DFT results

Calculations on MgCd2ZnSe4 (#1) with HSE06 yield a unit-cell volume of 428.2 Å³ and a number of atoms in the cell of 16.

With LDA, we obtain for SrWF6 (#149) a unit-cell volume (8 atoms) of 122.9 Å³.

Calculations on low-temperature monoclinic barium bismuthate (#14) with r2SCAN yield a unit-cell volume of 331.4 Å³, a number of formula units Z of 4 and a volume per atom of 16.57 Å³.

Calculations on KCo2F5 (#74) with PBE+U yield a unit-cell volume of 488.0 Å³ and a number of atoms in the cell of 32.